Compound	Space group	System	experiment	Functional	Remark	Result
tetragonal Ag₁₆Al₇B₈O₃₂Sc	#82	-	-	hybrid DFT (HSE06)	-	V/N 11.1 Å³ per atom
tetragonal Fe₂HfPd₉	#123	+2% (110) biaxial strain	-	hybrid DFT (HSE06)	-	computed energy band gap 0.00 eV
cubic NOSn₂Sr₆	#225	-	-	r2SCAN+rVV10	-	ΔHf -1.30 eV atom⁻¹
orthorhombic Ge₂LaNi₅	#71	-	-	DFT (r2SCAN)	-	Bader volume averaged over La sites 20.0 Å^3; Bader volume averaged over Ni sites 13.2 Å^3; Bader volume averaged over Ge sites 15.1 Å^3
AgMnPtO6	C2/c	-	-	DFT (r2SCAN)	-	formation energy relative to the convex hull 125 meV atom⁻¹; E_coh per atom 4.01 eV atom⁻¹; crystallographic density Dx 7.55 g/cm³; formation energy with SOC -0.821 eV atom⁻¹
monoclinic LaS₂	#12	-	-	HSE12	without LO-TO splitting	highest phonon wavenumber at q = 0 (without LO–TO splitting) 489 cm-1
orthorhombic CaO₈TeZr₂	#65	+3% (001) biaxial strain	-	DFT (r2SCAN)	-	lowest ω_opt(Γ) (< 0 if imaginary) 95.70 cm-1
monoclinic MoO₇TeZn₂	#4	-	-	DFT (r2SCAN)	-	nearest-neighbour bond length d(Mo–O) 1.76 Å; nearest-neighbour bond length d(Te–O) 1.89 Å; nearest-neighbour bond length d(Zn–O) 1.93 Å
orthorhombic Fe₂Mn₁₀Y	#20	-	-	DFT (r2SCAN)	-	V/N 15.1 Å³ per atom
orthorhombic Fe₃Hf₄Rh	#47	-	-	DFT (r2SCAN)	-	modulus of rigidity (G) 75.2 GPa; modulus of elasticity 196 GPa; Poisson's ratio (μ) 0.30; crystallographic density Dx 12.8 g/cm³; B 165 GPa; Ranganathan–Ostoja-Starzewski anisotropy index 0.25
Ba8FeNb6O24	C2/m	-	-	hybrid DFT (HSE06)	-	computed energy band gap 1.97 eV
rock-salt PbTe	Fm-3m	-	-	r2SCAN with spin–orbit coupling	The undoped crystal's own electrons and holes change the coefficient by 10 μV/K or more up to 10¹⁸ per cm³ at 300 K, up to 10¹⁹ at 600 K and up to 10²⁰ at 900 K, and the second set's often at heavier doping and lower temperature too. Those values hang on the gap, and on giving electrons and holes the same relaxation time. r2SCAN usually makes a gap too narrow. HSE06 gives these bands a gap of 0.20 eV	σ/τ at zero doping and T = 300 K 0.25 ×10¹⁸ per Ω m s; σ/τ at zero doping and T = 600 K 2.0 ×10¹⁸ per Ω m s; σ/τ at zero doping and T = 900 K 6.1 ×10¹⁸ per Ω m s
rhombohedral GeNi₂O₆Pt	#146	-	-	r2SCAN+U	-	V/N 9.9 Å³ per atom
monoclinic Ag₃Br₂F₆Ru	#12	-	-	DFT (r2SCAN)	-	Bader volume averaged over Ag sites 21.0 Å^3; Bader volume averaged over Ru sites 9.6 Å^3; Bader volume averaged over Br sites 30.7 Å^3; Bader volume averaged over F sites 14.1 Å^3
trigonal Mn₅Te₈	#164	-	-	r2SCAN+rVV10	-	Drude plasma energy ħΩ_p 2.74 eV; root-mean-square Fermi velocity 4.46 ×10⁵ m/s; ρλ 31.8 ×10⁻¹⁶ Ω m²; ħω_p,min 2.58 eV; maximum plasma frequency 3.04 eV; ρ × λ (best axis) 25.8 ×10⁻¹⁶ Ω m²
InN	R3m	-	InN (P63mc): band gap 0.69 eV	hybrid DFT (HSE06)	-	computed energy band gap 0.55 eV